{"compound": "monoclinic Na2C2O4", "space_group": "P21/c", "system": "electron transport", "method": "HSE06+SOC", "thermoelectric power (TEP) at 900 K with doping of 1e+18 per cubic centimetre [uV/K]": -758, "thermoelectric power (TEP) at 900 K with doping of 1e+19 per cubic centimetre [uV/K]": -559, "thermoelectric power (TEP) at 900 K with doping of 1e+20 per cubic centimetre [uV/K]": -362, "thermoelectric power (TEP) at 900 K with doping of 1e+21 per cubic centimetre [uV/K]": -171}
{"compound": "SrIn2I4", "space_group": "C2/m", "system": "-2.4% biaxial strain in the (010) plane", "method": "rev-vdW-DF2", "volume [A^3/atom]": 40.9}